{"compound": "FeCsO₂", "space_group": "No. 198", "method": "r²SCAN+U", "magnetic moment [μB/formula unit]": 0.00}